Simulation summary

DFT (PBEsol) gives LaAl in Cmcm a phonon-limited resistivity at 300 K of 50.7 μΩ cm. PBE+D3(BJ) gives a 2D form of TaSSe in P2₁/m (2 layers thick) a cleavage energy of 0.56 J/m2. time-dependent LDA predicts that CmCl3 in P63/m has a main peak of electron energy loss by TDDFT of 28.6 eV. DFT (PBE) predicts that Sc₃Hf₃NiGa₂ in P-62m has a density of 8.03 g/cm³, a cohesive energy of 5.01 eV/atom and a states at Fermi level of 1.32 per eV per atom. DFT (PBEsol) gives YScN₂ in P3m1 an energy of formation of -1.79 eV/atom. HSE06 hybrid DFT predicts that Ba2Ca2P2Te in R-3m has a calculated band gap of 2.16 eV. r2SCAN+D4 predicts that ZrTiTe₄ in P2/m has an energy of formation of -0.93 eV/atom. r2SCAN meta-GGA predicts that MoAl2 in P4/mmm has a phonon-limited resistivity at 300 K of 18.4 μΩ cm. As measured, MoAl2 (phase not stated) has a resistivity of 241 μΩ cm (293 K). r2SCAN+rVV10 predicts that CuSc2InS4 in Cmcm has a density of 4.15 g/cm³, an energy above competing phases of 72 meV/atom and a cohesive energy of 4.93 eV/atom. r2SCAN+rVV10 predicts that Ba₂OS in R-3m has a density of 5.11 g/cm³, an energy above competing phases of 85 meV/atom and a cohesive energy of 5.15 eV/atom. DFT (PBEsol) gives Ni3P in P6322 an energy of formation of -0.18 eV/atom. Experimentally, Ni3P (I-4) has a formation enthalpy of -0.5699 eV/atom (298 K). r2SCAN meta-GGA predicts that GdPtGa in Pnma has a volume of 19.8 Å³/atom. r2SCAN+rVV10 predicts that potassium germyl in R3m has an energy of formation of -0.16 eV/atom. r2SCAN meta-GGA predicts that BaPtSn3 in I4mm has a density of 8.42 g/cm³, an energy above competing phases of -74 meV/atom, a cohesive energy of 4.23 eV/atom and a states at Fermi level of 0.34 per eV per atom. vdW-DF-cx predicts that Tl₄OF₂ in I-42m has an exfoliation energy of 19.1 meV/Å². isotropic Eliashberg theory in PBEsol gives CaHgIn₂ in Cmcm a superconducting temperature by isotropic Eliashberg theory of 1.1 K. HSE06 hybrid DFT gives strontium selenogallate in Cccm a calculated least direct gap of 2.90 eV. HSE06 hybrid DFT predicts that Ca2PbF6 in P-62m has a calculated band gap of 6.33 eV. DFT (PBEsol) predicts that O3-NaRhO2 in R-3m has a shear modulus (Hill average) of 70.26 GPa, a Young's modulus (Hill average) of 178.6 GPa, an elastic constant C11 of 282.6 GPa, an elastic constant C12 of 92.40 GPa, an elastic constant C13 of 75.26 GPa and an elastic constant C33 of 163.2 GPa. DFT (PBEsol) predicts that MoCoNiSi₃ in R3m (remark: doubtful: the average over energy may be far from the value at the Fermi level itself, and can even change the other way) has a density of states within about 0.4 eV of the Fermi level of 0.526 states/eV per atom. r2SCAN meta-GGA gives VNbC2 in P-6m2 a lowest optical phonon at the zone centre (negative if imaginary) of 280.2 cm⁻¹, a resistivity from phonons at 300 K (in the basal plane) of 39.43 μΩ cm, a resistivity from phonons at 300 K (along c) of 15.34 μΩ cm, an electron-phonon coupling constant λ of 1.614 and an electrons' mean free path at 300 K of 3.993 nm. r2SCAN+rVV10 gives KAs₄O₆(N₃) in P6/mmm a density of 3.62 g/cm³, an energy above competing phases of 93 meV/atom and a cohesive energy of 4.21 eV/atom. r2SCAN+rVV10 predicts that KBr2F in P4/mmm has a density of 3.41 g/cm³, an energy above competing phases of 25 meV/atom and a cohesive energy of 2.66 eV/atom. r2SCAN meta-GGA predicts that Be₂Br₃F in P-31m has an energy above competing phases of 18 meV/atom.